DFT results

BiTl₅Se₄ (C2/m) by r2SCAN+rVV10 -> mean atomic volume 30.6 A^3/atom